Simulation summary

formula, symmetry, system, method, remark, result
NaSn2(PO4)3, "R-3c, no. 167", "terbium substituting for sodium, growth conditions giving the lowest defect formation energy", r2SCAN with HSE06 band edges, further charges may be stable, formation energy with the Fermi level at midgap 1.47 eV
Ti6CoCu5, "C2/m, no. 12", "(001) facet, t_film = 18.9 Å", LDA, -, calculated band gap 0.00 eV
Sr2AuCoSi2, "P-4m2, no. 115", -, AM05, not the ground state, density of states within about 0.2 eV of the Fermi energy 0.740 states/eV per atom; spin polarization P close to the Fermi level -20.80 %; maximum atom-resolved spin moment 0.965 Bohr magnetons
KGdMgTe3, "Cmcm, no. 63", -, r2SCAN+rVV10 shifted to the HSE06 gap, -, "calculated absorption edge offset above E_g 0.20 eV; optical absorption edge at 10 μm⁻¹ (direct transitions only) 2.76 eV; 589 nm absorption coefficient due to k-conserving transitions 0.00 per μm; ideal solar cell efficiency η (thickness L = 0.5 μm, direct absorption) 11.2 %"
LaOBr, "P4/nmm, no. 129", T = 300 K, r2SCAN, -, 100 × F_cubic/F_harmonic at classical thermal displacements 14; % of heat-carrying phonon scattering from 4ph processes 9; 100 × κ_C/(κ_P + κ_C) 3
NbIr3 contact to Ge(110), -, -, r2SCAN, -, interfacial energy 0.93 J/m2
InGaAlP3, "Pm, no. 6", "germanium substituting for gallium (site 1 of 2), 1 out of 4", r2SCAN+rVV10, -, energy of substitution 1.72 eV
Ag2GaAlS4, "I-4, no. 82", n-type carriers, HSE06+SOC, -, thermopower S with 1e+18 carriers/cm³ at 600 K -391 uV/K; thermopower S with 1e+19 carriers/cm³ at 600 K -202 uV/K; thermopower S with 1e+20 carriers/cm³ at 600 K -66 uV/K
Rb2U2SnTe6, "C2/m, no. 12", -, r2SCAN+rVV10, -, per-atom electron population of the occupied Rb(4p) states 6.0; centre of gravity of the occupied Rb 4p states with respect to the top of the valence band -11.53 eV; per-atom electron population of the occupied U(6d) states 2.4; per-atom electron population of the occupied U(5f) states 2.9; centre of gravity of the occupied U 5f states with respect to the top of the valence band -0.60 eV; per-atom electron population of the occupied Sn(5s) states 1.9
C12H6N4O2Zn, "Pc, no. 7", -, r2SCAN and r2SCAN+rVV10, -, "n for E ∥ (θ = 41° from z, φ = 0° from x) 1.505; n for E ∥ (θ = 49° from z, φ = 180° from x) 1.842; refractive index for light polarized along the b axis 2.073"
a-O66.67Zr33.33, -, selenium substituting for oxygen, HSE06, this method missed its lab check; a learned potential made the glass, "standard deviation of the site distribution of vertical levels for the +2 to +1 transition, referenced to the valence band top 0.22 eV; standard deviation of the site distribution of vertical levels for the +1 to +2 transition, referenced to the valence band top 0.18 eV; standard deviation of the site distribution of vertical levels for the +1 to 0 transition, referenced to the valence band top 0.34 eV; standard deviation of the site distribution of vertical levels for the 0 to +1 transition, referenced to the valence band top 0.34 eV"
chalcopyrite-type CuPN2, -, n-type carriers, r2SCAN+SOC, -, maximum S²σ/τ at 300 K for abs(S) ≥ 100 μV/K 2.8 ×10¹⁰ W/(m K² s); maximum S²σ/τ at 600 K for abs(S) ≥ 100 μV/K 9.4 ×10¹⁰ W/(m K² s); maximum S²σ/τ at 900 K for abs(S) ≥ 100 μV/K 22 ×10¹⁰ W/(m K² s)
Mg4Rh3Au, "R-3m, no. 166", (01-18) facet, r2SCAN, -, electron work function 4.21 eV
PuPtH6, R-3m, -, r2SCAN, -, maximum ρλ over the transport axes 53.4 ×10⁻¹⁶ Ω m²
a-ZnO-In2O3-SnO2-Ga2O3 (molar ratio 69:12.9:14:4.1), -, -, r2SCAN with HSE06's shift, a learned potential made the glass, n (λ = 633 nm) 2.077
Lu2Sc2S3O4, "Amm2, no. 38", -, PBEsol, -, static dielectric constant 21.0